compound & symmetry & functional & total spin moment (SOC included) [μB per formula unit] \\
\hline
V15WFe4 & P4/mmm & r2SCAN meta-GGA & 0.93 \\
Sc$_4$AuGaC$_2$ & #187 & r2SCAN meta-GGA & 0.23 \\
Sc$_8$RuSn$_2$ & #71 & r2SCAN meta-GGA & 4.72 \\
Fe$_5$(TeO$_3$)$_6$Cl$_2$ & #1 & r2SCAN+U+rVV10 & 13.99 \\
Rb$_3$U$_2$Ge$_2$O$_{11}$ & #14 & r2SCAN+U & 0.94 \\
Ti$_5$NbPt$_6$ & #65 & r2SCAN meta-GGA & 2.20 \\